crystal	symmetry	system	method	remark	substitution energy [eV]
Pb4SSe2Te	P2/m	I substituting for Te, 1 in 4	HSE	doubtful: it includes the strain energy of another functional's geometry	0.46
L12 Fe3Ge	-	Be replacing Fe, 1 out of 24	r²SCAN+rVV10	doubtful: it includes the strain energy of another functional's geometry	0.43